First-principles data

Task: estimate the HSE06 + spin-orbit coupling result for holes in niobium trisulfide-I.
Answer: Seebeck coefficient at 600 K (doping 1e+18 per cm³) 743 μV/K, Seebeck coefficient at 600 K (doping 1e+19 per cm³) 545 μV/K, Seebeck coefficient at 600 K (doping 1e+20 per cm³) 347 μV/K and Seebeck coefficient at 600 K (doping 1e+21 per cm³) 152 μV/K

Task: estimate the HSE06 + spin-orbit coupling result for holes in CaCuSb (P63/mmc).
Answer: Seebeck coefficient at 600 K (doping 1e+18 per cm³) 14 μV/K, Seebeck coefficient at 600 K (doping 1e+19 per cm³) 74 μV/K and Seebeck coefficient at 600 K (doping 1e+20 per cm³) 69 μV/K

Task: estimate the HSE06 + spin-orbit coupling result for electrons in BaAu2SnS4 (I222).
Answer: Seebeck coefficient at 600 K (doping 1e+18 per cm³) -468 μV/K, Seebeck coefficient at 600 K (doping 1e+19 per cm³) -274 μV/K, Seebeck coefficient at 600 K (doping 1e+20 per cm³) -109 μV/K and Seebeck coefficient at 600 K (doping 1e+21 per cm³) -59 μV/K

Task: estimate the HSE06 + spin-orbit coupling result for holes in BaLa2ZnO5 (I4/mcm, no. 140).
Answer: Seebeck coefficient at 600 K (doping 1e+18 per cm³) 666 μV/K, Seebeck coefficient at 600 K (doping 1e+19 per cm³) 469 μV/K, Seebeck coefficient at 600 K (doping 1e+20 per cm³) 281 μV/K and Seebeck coefficient at 600 K (doping 1e+21 per cm³) 128 μV/K

Task: estimate the HSE06 + spin-orbit coupling result for holes in Sr(OH)2 (Pnma).
Answer: Seebeck coefficient at 600 K (doping 1e+18 per cm³) 793 μV/K, Seebeck coefficient at 600 K (doping 1e+19 per cm³) 595 μV/K, Seebeck coefficient at 600 K (doping 1e+20 per cm³) 397 μV/K and Seebeck coefficient at 600 K (doping 1e+21 per cm³) 204 μV/K

Q: What does r²SCAN + spin-orbit coupling give for holes in scheelite-type potassium periodate (remark: The holes are so heavy that they may hop rather than move in bands, which the calculation assumes)?
A: The Seebeck coefficient at 600 K (doping 1e+18 per cm³) is 903 μV/K, the Seebeck coefficient at 600 K (doping 1e+19 per cm³) is 705 μV/K, the Seebeck coefficient at 600 K (doping 1e+20 per cm³) is 506 μV/K and the Seebeck coefficient at 600 K (doping 1e+21 per cm³) is 308 μV/K.

Q: What does r²SCAN + spin-orbit coupling give for holes in Ca3P6O6N8 (P-3, no. 147)?
A: The Seebeck coefficient at 600 K (doping 1e+18 per cm³) is 679 μV/K, the Seebeck coefficient at 600 K (doping 1e+19 per cm³) is 481 μV/K, the Seebeck coefficient at 600 K (doping 1e+20 per cm³) is 283 μV/K and the Seebeck coefficient at 600 K (doping 1e+21 per cm³) is 95 μV/K.

Q: What does HSE06 + spin-orbit coupling give for electrons in Ag2HgGeTe2Se2 (C2)?
A: The Seebeck coefficient at 600 K (doping 1e+18 per cm³) is -292 μV/K, the Seebeck coefficient at 600 K (doping 1e+19 per cm³) is -134 μV/K and the Seebeck coefficient at 600 K (doping 1e+20 per cm³) is -94 μV/K.

Q: What does r²SCAN + spin-orbit coupling give for electrons in Hf2Pd2AlBi (I-42d, no. 122) (remark: The undoped crystal's own electrons and holes change the coefficient by 10 μV/K or more up to 10¹⁹ per cm³ at 600 K and up to 10²⁰ at 900 K, and the second set's often at heavier doping and lower temperature too. Those values hang on the gap, and on giving electrons and holes the same relaxation time. HSE06 gives these bands a gap of 0.56 eV)?
A: The Seebeck coefficient at 600 K (doping 1e+18 per cm³) is -231 μV/K, the Seebeck coefficient at 600 K (doping 1e+19 per cm³) is -379 μV/K, the Seebeck coefficient at 600 K (doping 1e+20 per cm³) is -221 μV/K and the Seebeck coefficient at 600 K (doping 1e+21 per cm³) is -86 μV/K.

Task: estimate the HSE06 + spin-orbit coupling result for holes in Be2GeSiP4 (I-4).
Answer: Seebeck coefficient at 600 K (doping 1e+18 per cm³) 621 μV/K, Seebeck coefficient at 600 K (doping 1e+19 per cm³) 424 μV/K, Seebeck coefficient at 600 K (doping 1e+20 per cm³) 236 μV/K and Seebeck coefficient at 600 K (doping 1e+21 per cm³) 82 μV/K

Task: estimate the r²SCAN + spin-orbit coupling result for holes in 2H-copper gallium oxide (P6_3/mmc, no. 194) (remark: The undoped crystal's own electrons and holes change the coefficient by 10 μV/K or more up to 10¹⁸ per cm³ at 900 K, and the second set's often at heavier doping and lower temperature too. Those values hang on the gap, and on giving electrons and holes the same relaxation time. r2SCAN usually makes a gap too narrow. HSE06 gives these bands a gap of 2.44 eV).
Answer: Seebeck coefficient at 600 K (doping 1e+18 per cm³) 877 μV/K, Seebeck coefficient at 600 K (doping 1e+19 per cm³) 679 μV/K, Seebeck coefficient at 600 K (doping 1e+20 per cm³) 480 μV/K and Seebeck coefficient at 600 K (doping 1e+21 per cm³) 279 μV/K

Task: estimate the r²SCAN + spin-orbit coupling result for holes in GaSnSbO6 (P-31c, no. 163) (remark: The holes are so heavy that they may hop rather than move in bands, which the calculation assumes).
Answer: Seebeck coefficient at 600 K (doping 1e+18 per cm³) 924 μV/K, Seebeck coefficient at 600 K (doping 1e+19 per cm³) 725 μV/K, Seebeck coefficient at 600 K (doping 1e+20 per cm³) 527 μV/K and Seebeck coefficient at 600 K (doping 1e+21 per cm³) 328 μV/K

Q: What does HSE06 + spin-orbit coupling give for electrons in CaGaN (P4/nmm, no. 129)?
A: The Seebeck coefficient at 600 K (doping 1e+18 per cm³) is -8 μV/K, the Seebeck coefficient at 600 K (doping 1e+19 per cm³) is -8 μV/K, the Seebeck coefficient at 600 K (doping 1e+20 per cm³) is -8 μV/K and the Seebeck coefficient at 600 K (doping 1e+21 per cm³) is -7 μV/K.

Task: estimate the r²SCAN + spin-orbit coupling result for electrons in Y6WO12 (R-3, no. 148) (remark: The electrons are so heavy that they may hop rather than move in bands, which the calculation assumes).
Answer: Seebeck coefficient at 600 K (doping 1e+18 per cm³) -773 μV/K, Seebeck coefficient at 600 K (doping 1e+19 per cm³) -575 μV/K, Seebeck coefficient at 600 K (doping 1e+20 per cm³) -376 μV/K and Seebeck coefficient at 600 K (doping 1e+21 per cm³) -171 μV/K

Task: estimate the r²SCAN + spin-orbit coupling result for holes in Ru3Al2Si3 (P-1, no. 2) (remark: The undoped crystal's own electrons and holes change the coefficient by 10 μV/K or more up to 10¹⁸ per cm³ at 300 K, up to 10¹⁹ at 600 K and up to 10²⁰ at 900 K, and the second set's often at heavier doping and lower temperature too. Those values hang on the gap, and on giving electrons and holes the same relaxation time. HSE06 gives these bands a gap of 0.60 eV).
Answer: Seebeck coefficient at 600 K (doping 1e+18 per cm³) 173 μV/K, Seebeck coefficient at 600 K (doping 1e+19 per cm³) 211 μV/K, Seebeck coefficient at 600 K (doping 1e+20 per cm³) 143 μV/K and Seebeck coefficient at 600 K (doping 1e+21 per cm³) 59 μV/K

Task: estimate the HSE06 + spin-orbit coupling result for holes in GeTa2O6 (Cc, no. 9).
Answer: Seebeck coefficient at 600 K (doping 1e+18 per cm³) 710 μV/K, Seebeck coefficient at 600 K (doping 1e+19 per cm³) 511 μV/K, Seebeck coefficient at 600 K (doping 1e+20 per cm³) 314 μV/K and Seebeck coefficient at 600 K (doping 1e+21 per cm³) 126 μV/K